DFT results

Within DFT-r2SCAN, Pu₆P₅Cl [C2/m, no. 12] is found to have a Fermi-level DOS including spin-orbit effects of 1.05 per eV per atom. Sr2CaAu4Zn3 [P-4m2] was studied in DFT-r2SCAN, where its Fermi-level DOS including spin-orbit effects equals 0.47 per eV per atom. Within r2SCAN+rVV10, Na₂PuZr₂Se₆ [C2/m, no. 12] is found to have a Fermi-level DOS including spin-orbit effects of 0.37 per eV per atom. Within r2SCAN+rVV10, KH₂TeCl₈ [P1̄, no. 2] is found to have a Fermi-level DOS including spin-orbit effects of 0.26 per eV per atom.